Q: What does r2SCAN give for SSeSi2Zr2 in #99?
A: The unit cell volume (6 atoms) is 108.7 Å³ and the volume per atom is 18.12 Å³.

Q: What does r2SCAN+rVV10 give for In4As2Se3 in C2?
A: The unit cell volume is 1025 Å³ and the number of formula units Z is 4.

Task: estimate the r2SCAN+rVV10 result for La5P4Te in Immm.
Answer: unit cell volume (Z = 2) 575.8 Å³

Q: What does r2SCAN+rVV10 give for RaLa2MnS5 in I4/mcm?
A: The unit cell volume (36 atoms) is 892.1 Å³.

Task: estimate the r2SCAN+rVV10 result for Al4Zr5 in #193.
Answer: unit cell volume 355.1 Å³, number of atoms in the cell 18 and volume per atom 19.73 Å³

Q: What does Stillinger-Weber (force field) give for Hg5S3Te6Zn4 in #1?
A: The unit cell volume is 506.5 Å³ and the number of atoms in the cell is 18.

Task: estimate the PBEsol result for Th4SiGe3Se4 in C2/m.
Answer: unit cell volume 556.7 Å³ and number of formula units Z 2

Q: What does r2SCAN give for OsRhY2 in #225?
A: The unit cell volume is 316.2 Å³ and the number of atoms in the cell is 16.

Q: What does HSE06 give for Ta2V in #139?
A: The unit cell volume is 99.06 Å³ and the number of formula units Z is 2.

Q: What does r2SCAN give for Ga5Sr3 in #189?
A: The unit cell volume (Z = 1) is 210.6 Å³.

Task: estimate the r2SCAN+rVV10 result for Pu2Rb3Te6Th in #12.
Answer: unit cell volume (Z = 2) 937.2 Å³

Task: estimate the r2SCAN+rVV10 result for Nb3MnP4 in P63/mmc.
Answer: unit cell volume (Z = 2) 249.3 Å³ and volume per atom 15.58 Å³

Task: estimate the revPBE result for dwornikite (NiSO4·H2O).
Answer: unit cell volume (Z = 4) 373.7 Å³

Q: What does r2SCAN give for CsO2Pd in #63?
A: The unit cell volume is 385.1 Å³ and the number of formula units Z is 4.

Q: What does rVV10 give for Cd4Se4SnTe in #160 (remark: doubtful: two programs disagree under rVV10)?
A: The unit cell volume (hexagonal axes) is 774.0 Å³ and the number of formula units Z is 3.

Q: What does PBEsol+D3(BJ) give for AlSb in #63 (remark: doubtful: it relaxed to a cell whose proportions differ from the given one's by over 8%)?
A: The unit cell volume (Z = 4) is 173.5 Å³.

Q: What does r2SCAN+U+rVV10 give for Br6MnRb2Sn in #225?
A: The unit cell volume is 1362 Å³, the number of formula units Z is 4 and the volume per atom is 34.06 Å³.

Q: What does SevenNet-0 (machine-learned potential) give for Bi2GaO4F in C2/m?
A: The unit cell volume (Z = 2) is 215.3 Å³.

Task: estimate the r2SCAN result for monoclinic La2MnNiO6.
Answer: unit cell volume 231.5 Å³ and number of atoms in the cell 20

Q: What does HSE06+D3 give for zinc-blende AlAs in #216?
A: The unit cell volume is 177.1 Å³ and the number of atoms in the cell is 8.

Task: estimate the r2SCAN+rVV10 result for NaCl-type OSr.
Answer: unit cell volume 135.8 Å³ and number of formula units Z 4

Q: What does r2SCAN give for B2FeMn in #38?
A: The unit cell volume (8 atoms) is 66.40 Å³.

Task: estimate the PET-OMat-S (machine-learned potential) result for CsCl-type CoSi.
Answer: unit cell volume 21.60 Å³ and number of formula units Z 1

Q: What does PET-OMAD-S (machine-learned potential) give for bcc Nb?
A: The unit cell volume (2 atoms) is 35.09 Å³ and the volume per atom is 17.54 Å³.